Computed values

At the MACE-MPA-0 (machine-learned potential) level, HfBaAs2O8 [C2/m, No. 12] shows a volume of the conventional unit cell of 401.3 Å³ and a number of formula units Z of 2.

According to vdW-DF-cx, AgYSSe [Cmm2, No. 35] has a volume of the unit cell (Z = 4) of 355.7 Å³ and a volume per atom of 22.23 Å³.

At the PET-OMat-S (machine-learned potential) level, CoMnB2 [P2_1/m, No. 11] shows a unit cell volume of 64.29 Å³ and a number of atoms in the cell of 8.

At the vdW-DF3-opt2 level, Fe2As [P4/nmm, No. 129] shows a unit cell volume of 74.88 Å³, a number of atoms in the cell of 6 and a volume per atom of 12.48 Å³.

At the DFT-PBEsol level, Sn3La2Na2O10 [I4/mmm, No. 139] shows a unit cell volume of 475.0 Å³ and a number of formula units Z of 2.

At the DFT-PBEsol level, IrCo7 [I4/mmm, No. 139] (remark: doubtful: it relaxed to a cell whose proportions differ from the given one's by over 8%) shows a volume of the conventional unit cell of 178.1 Å³ and a number of atoms in the cell of 16.

At the DFT-r2SCAN level, CaScB4 [P6/mmm] shows a unit cell volume (6 atoms) of 66.47 Å³ and a volume per atom of 11.08 Å³.

According to PET-MAD-S 1.6 (machine-learned potential), In3AuSc4 [P4/mmm, No. 123] has a unit cell volume of 171.9 Å³ and a number of atoms in the cell of 8.

At the DFT (LDA) level, Cd3ZnTe4 [Pm-3m, No. 221] shows a cell volume of 202.9 Å³, a number of formula units Z of 1 and a volume per atom of 25.36 Å³.

According to r2SCAN+D3(BJ), Ti2S4Br3Cl [P1, No. 1] has a cell volume V of 234.1 Å³ and a number of formula units Z of 1.

At the DFT-PBEsol level, InNi4Gd [F-43m, No. 216] shows a cell volume of 337.9 Å³ and a number of formula units Z of 4.

According to PET-OMat-S+D3(BJ) (machine-learned potential), In8Se5S3 [Cm, No. 8] has a volume of the unit cell (32 atoms) of 906.2 Å³ and a volume per atom of 28.32 Å³.

At the DFT-r2SCAN level, ZnP2N4 [I-4, No. 82] shows a cell volume of 147.0 Å³, a number of atoms in the cell of 14 and a volume per atom of 10.50 Å³.

According to DFT-r2SCAN, Ru2Mn2YLaP4 [C222, No. 21] has a unit-cell volume of 316.7 Å³ and a number of atoms in the cell of 20.

At the DFT-r2SCAN level, MnY2LiS5 [Cmc2_1, No. 36] shows a unit cell volume (36 atoms) of 698.8 Å³.

According to DFT-r2SCAN, Np3CoTl2O12 [C2/m, No. 12] has a unit cell volume (Z = 2) of 589.3 Å³.

At the SevenNet-l3i5 (machine-learned potential) level, Ni2AgSn [Ama2] shows a unit-cell volume of 240.8 Å³ and a number of formula units Z of 4.

According to PET-MAD-S 1.6 (machine-learned potential), Hg3ZnSeTe3 [R3m, No. 160] has a cell volume (hexagonal axes) of 770.2 Å³, a number of formula units Z of 3 and a volume per atom of 32.09 Å³.

At the HISS level, Sn2Ni2BaO7 [I4/mmm, No. 139] (remark: not the ground state) shows a cell volume V (Z = 2) of 287.1 Å³.

At the DFT-r2SCAN level, YInO3 [P63cm] shows a unit cell volume of 420.3 Å³ and a number of atoms in the cell of 30.

At the DFT-PBEsol level, AgGaTe2 [Pmn21] shows a unit-cell volume of 241.2 Å³ and a number of atoms in the cell of 8.

At the DFT-r2SCAN level, MnCo2CuInSi [R3m] shows a unit cell volume (hexagonal axes) of 481.7 Å³ and a number of formula units Z of 6.

At the DFT-r2SCAN level, Y3SbO7 [Cmcm, No. 63] shows a unit cell volume of 581.2 Å³ and a number of atoms in the cell of 44.

According to DFT-PBEsol, SnSiGe2 [P-4m2] has a unit cell volume of 98.53 Å³ and a number of formula units Z of 1.